Ag2CdGeS4 (Pna21) was studied in Boltzmann equation in r²SCAN, where its coherence fraction κC/(κP + κC) at 300 K from r2SCAN BTE calculations equals 30.15 %, its κL anisotropy (max/min) at 300 K from the r²SCAN phonon BTE equals 1.24, its lattice thermal conductivity along the least conductive direction at 300 K (BTE, r2SCAN) equals 0.46 W/m·K, its mean relative phonon linewidth at 300 K (BTE, r2SCAN) equals 5.39 % and its orientation-averaged phonon thermal conductivity at 300 K from r²SCAN Boltzmann transport calculations equals 0.51 W/m·K.
Sc4CTe2Se (P2/m) was studied in r2SCAN, where its avg. Bader charge (Sc) equals 1.61 e, its avg. Bader charge (C) equals -2.37 e, its avg. Bader charge (Te) equals -1.29 e and its avg. Bader charge (Se) equals -1.51 e.
the ordered Ge0.5Si0.5O2 (01-12) surface (P3121) (O termination above O) was studied in r2SCAN, where its E_CBM − ESS (lowest unoccupied surface state) equals 0.32 eV and its mean tensile surface stress (τ11 + τ22)/2 equals 0.2 N/m.
La4O4Se3(010) on top of Rb2CaH4(001) was studied in r²SCAN+rVV10 with HSE06 band edges, where its ΔEv (La4O4Se3 relative to Rb2CaH4) equals 0.55 eV and its ΔEc (La4O4Se3 relative to Rb2CaH4) equals -1.65 eV.
Within r2SCAN, the Pt–ZnO(000-1) interface is found to have an interface energy per unit area of 1.40 J m-2.
Substitutional Si on the Al site (Si_Al) in AgCdAlTe3 (Cm) was studied in r²SCAN+rVV10 with HSE06 band edges, where its E(+1/0) - E_VBM equals 0.78 eV, its E_CBM - E(+1/0) equals 0.54 eV, its E(0/−1) - E_VBM equals 1.13 eV and its E_CBM - E(0/−1) equals 0.20 eV.
In the lab, WS2 (P63/mmc) shows a band gap of 1.4 eV (2H, bulk, indirect). Within rev-vdW-DF2, 2H-WS2 (P63/mmc) is found to have a theoretical band gap Eg of 0.97 eV.
La2PbSe (P4/mmm) was studied in PBEsol, where its logarithmically averaged phonon energy ħω_log including SOC equals 10.2 meV and its electron–phonon coupling constant times mean square phonon energy, including spin–orbit coupling equals 19 meV².
the ordered Mg0.5Hg0.5Se (11-20) surface (R3m) (MgHgSe2 termination above MgHgSe2, from the bulk band edges) was studied in HSE06, where its surface IP equals 5.99 eV.
NiTi2O2(PO4)2 (P21/c) was studied in HSE06, where its maximum absolute local magnetic moment on Ni (atomic-sphere integration) equals 1.73 Bohr magnetons.
EuZn2Si2O7 (Cmcm) was studied in HSE06, where its theoretical min. direct gap equals 1.95 eV.
K2O(111) on top of AlP(111)A was studied in r²SCAN+rVV10 with HSE06 band edges, where its ΔEv (K2O relative to AlP) equals 1.23 eV and its ΔEc (K2O relative to AlP) equals 2.18 eV.
NaSb3F10 (P63) was studied in r2SCAN, where its bulk modulus K equals 22 GPa.
Sr4BiI5 (C2/m) was studied in r²SCAN+rVV10, where its avg. Bader charge (Sr) equals 1.49 e, its avg. Bader charge (Bi) equals -1.95 e and its avg. Bader charge (I) equals -0.80 e.
Within r2SCAN, GdPt2 (Fd-3m) is found to have a Gd local moment of 7.11 Bohr magnetons and a Pt local moment of -0.06 Bohr magnetons.
YNb3O6 (P-62m) was studied in r2SCAN, where its mean atomic volume equals 12.8 A^3/atom.
Within HSE06 + SOC, hole carriers in Hf2TeS6 (C2/m) is found to have a thermopower at 300 K for a doping level of 1e+18 cm⁻³ of 608 μV K⁻¹, a thermopower at 300 K for a doping level of 1e+19 cm⁻³ of 411 μV K⁻¹, a thermopower at 300 K for a doping level of 1e+20 cm⁻³ of 222 μV K⁻¹ and a thermopower at 300 K for a doping level of 1e+21 cm⁻³ of 61 μV K⁻¹.
Within r²SCAN+rVV10, ordered GeBr1.5Cl0.5 (C2/m) is found to have a mean atoms-in-molecules (AIM) basin volume for Ge of 18.8 Å³, a mean atoms-in-molecules (AIM) basin volume for Br of 36.1 Å³ and a mean atoms-in-molecules (AIM) basin volume for Cl of 29.1 Å³.
Within r2SCAN, Ti6IrGa5 (Immm) is found to have a mean atoms-in-molecules (AIM) basin volume for Ti of 11.3 Å³, a mean atoms-in-molecules (AIM) basin volume for Ir of 23.7 Å³ and a mean atoms-in-molecules (AIM) basin volume for Ga of 18.4 Å³.
Within r2SCAN, Y2IrB10 (Pbam) is found to have an elastic stiffness constant C11 of 369 GPa, an elastic stiffness constant C12 of 189 GPa, an elastic stiffness constant C13 of 54.9 GPa, an elastic stiffness constant C22 of 367 GPa, an elastic stiffness constant C23 of 51.9 GPa and an elastic stiffness constant C33 of 465 GPa.
CrPt8Ga2 (C2/m) was studied in r2SCAN, where its asymmetry parameter η of the Cr EFG tensor equals 0.48, its EFG tensor eigenvalue Vzz for Ga equals -5.51 ×10²¹ V/m² and its asymmetry parameter η of the Ga EFG tensor equals 0.45.
Within r²SCAN+U, ZnCr2VO6 (P1) is found to have an electron occupation of the 3d subshell per zinc atom of 9.9, a zinc 3d band centre (filled states only, valence band top at zero) of -5.67 eV, an electron occupation of the 3d subshell per chromium atom of 4.1, a chromium 3d band centre (filled states only, valence band top at zero) of -2.89 eV, an electron occupation of the 3d subshell per vanadium atom of 2.9 and a vanadium 3d band centre (filled states only, valence band top at zero) of -3.66 eV.
RbLiSe (P-6m2) was studied in PET-OMat-S+D3(BJ) (machine-learned potential) (remark: without LO-TO splitting), where its highest-frequency Γ mode without LO–TO splitting equals 363 cm-1.
Within r²SCAN with HSE06 band edges, Cd vacancy in CdPdF6 (R-3) (in the growth that favours it most) (remark: further charges may be stable) is found to have an E_form at the VBM (q = +2) of 3.75 eV, an E_form at the VBM (q = 0) of 2.90 eV, an E_form at the VBM (q = -1) of 4.59 eV and an E_form at the VBM (q = -2) of 6.90 eV.